## GeSb2SeTe3 in R3m, #160
DFT-LDA results
unit cell volume (hexagonal axes, Z = 3): 598.8 Å³
volume per atom: 28.51 Å³

## CeFe4Sb12 in Im-3, #204
r2SCAN meta-GGA results
volume of the unit cell: 763.0 Å³
number of atoms in the cell: 34
volume per atom: 22.44 Å³

## In2AlNSb2 in I-4m2
LAK results
unit cell volume (Z = 2): 323.9 Å³
volume per atom: 26.99 Å³

## MoPt4 in I4/mmm, #139
DFT (PBEsol) results
unit cell volume (Z = 2): 149.6 Å³

## Ba2SmZrO6 in C2/m, #12
DFT (PBEsol) results
unit-cell volume: 307.0 Å³
number of formula units Z: 2

## Al4AsSb3 in Pmm2
MACE-MPA-0 (machine-learned potential) results
conventional cell volume: 224.8 Å³
number of formula units Z: 1

## Ge2Ga2S5 in P-3m1, #164
optB88-vdW results
cell volume V (9 atoms): 180.1 Å³

## Rb2TeO2F4 in C2/m, #12
SevenNet-0 (machine-learned potential) results
conventional cell volume: 327.1 Å³
number of formula units Z: 2
volume per atom: 18.17 Å³

## MgLaScCd in F-43m, #216
SevenNet-0 (machine-learned potential) results
cell volume: 425.5 Å³
number of formula units Z: 4

## Nb2CoB2H in P4/mbm
r2SCAN meta-GGA results
cell volume: 115.2 Å³
number of formula units Z: 2
volume per atom: 9.600 Å³

## alpha-BeO
MS2 results
unit-cell volume: 27.30 Å³
number of atoms in the cell: 4

## Li2Cu2O3 in C2, #5
r2SCAN meta-GGA results
unit cell volume (14 atoms): 128.2 Å³
volume per atom: 9.160 Å³

## NaTiSSe in Pmm2, #25
SevenNet-0 (machine-learned potential) results
cell volume V (Z = 1): 107.8 Å³

## BeTeO4 in I-4, #82
DFT-LDA results
conventional cell volume: 168.6 Å³
number of formula units Z: 2

## Ag2GeS3 in Cmc2_1, #36
SevenNet-0 (machine-learned potential) results
unit cell volume (Z = 4): 552.6 Å³

## Cd3ZnTe2Se2 in Cmm2, #35
PBEsol+D3 results
unit cell volume: 454.6 Å³
number of atoms in the cell: 16